DFT results

r2SCAN+rVV10 with HSE06 band edges gives H in an interstitial position (H_i) in ordered SrSe0.75S0.25 in R-3m a transition level above valence band (+1/-1) of 1.75 eV and a transition level below conduction band (+1/-1) of 1.34 eV.
r2SCAN with HSE06 band edges gives Cu in an interstitial position (Cu_i) in gamma-orthorhombic B a transition level above valence band (+1/0) of 2.17 eV and a transition level below conduction band (+1/0) of 0.04 eV.
DD-RSH-CAM gives H in an interstitial position (H_i) in orthorhombic Y2W3O12 a transition level above valence band (+1/0) of 5.97 eV, a transition level below conduction band (+1/0) of 2.98 eV, a transition level above valence band (0/-1) of 7.00 eV and a transition level below conduction band (0/-1) of 1.95 eV.
hybrid DFT (HSE06) gives the Si self-interstitial (Si_i) in olivine-type Mg2SiSe4 a transition level above valence band (+4/+2) of 0.54 eV, a transition level below conduction band (+4/+2) of 2.53 eV, a transition level above valence band (+2/0) of 1.37 eV, a transition level below conduction band (+2/0) of 1.70 eV, a transition level above valence band (0/-2) of 2.28 eV and a transition level below conduction band (0/-2) of 0.78 eV.
hybrid DFT (HSE06) gives Zn on the Si site (ZnSi) in a-O66.67Si33.33 (mean over sites) (remark: this method failed its lab check; a learned potential made the glass; HSE06 spreads holes too much in silica) a transition level above valence band (-1/-2) of 3.94 eV and a transition level below conduction band (-1/-2) of 3.55 eV.
hybrid DFT (HSE06) predicts that Ca on the In site (CaIn) in garnet-type Ca3In2Si3O12 has a transition level above valence band (+1/-1) of 1.00 eV and a transition level below conduction band (+1/-1) of 4.66 eV.
hybrid DFT (HSE06) gives a vacant O site (VO) in Cd2ZnO3 in Imm2 (site 2b at 0 0.5 0.72) (remark: further charges may be stable) a transition level above valence band (+2/+1) of 1.22 eV, a transition level below conduction band (+2/+1) of 0.04 eV, a transition level above valence band (+1/0) of 1.25 eV and a transition level below conduction band (+1/0) of 0.01 eV.
r2SCAN+rVV10 with HSE06 band edges gives F on the Se site (FSe) in ordered CdTe0.25Se0.25S0.5 in I-42m a transition level above valence band (+1/-1) of 1.29 eV and a transition level below conduction band (+1/-1) of 0.30 eV.
hybrid DFT (HSE06) predicts that a vacant Be site (VBe) in SrBe2N2 in I4/mcm has a transition level above valence band (+4/+3) of 0.07 eV, a transition level below conduction band (+4/+3) of 3.00 eV, a transition level above valence band (0/-1) of 1.26 eV, a transition level below conduction band (0/-1) of 1.81 eV, a transition level above valence band (-1/-2) of 1.65 eV and a transition level below conduction band (-1/-2) of 1.41 eV.
DD-RSH-CAM gives the Se self-interstitial (Se_i) in ordered SrSe0.2S0.8 in C2/m (remark: further charges may be stable) a transition level above valence band (+2/0) of 0.86 eV, a transition level below conduction band (+2/0) of 3.21 eV, a transition level above valence band (0/-2) of 3.77 eV and a transition level below conduction band (0/-2) of 0.30 eV.
hybrid DFT (HSE06) gives P at a substitutional site (PSi) in c-Si (remark: further charges may be stable) a transition level above valence band (+1/0) of 1.12 eV and a transition level below conduction band (+1/0) of 0.03 eV. In the lab, Si (Fd-3m) shows a defect level above the valence band of 1.056 eV (for P, donor) and a defect level below the conduction band of 44 meV (for P, donor, approximate).
hybrid DFT (HSE06) predicts that N on the S site (NS) in B2CS in I-42d has a transition level above valence band (0/-1) of 0.07 eV and a transition level below conduction band (0/-1) of 2.15 eV.